Simulation summary

DFT (PBEsol) run on SnCdPAs in I212121, no. 24 finished: unit cell volume (16 atoms) = 423.1 Å³
PET-OMAD-S (machine-learned potential) run on GaTi3 in Pm-3m, no. 221 finished: cell volume V = 62.56 Å³, number of atoms in the cell = 4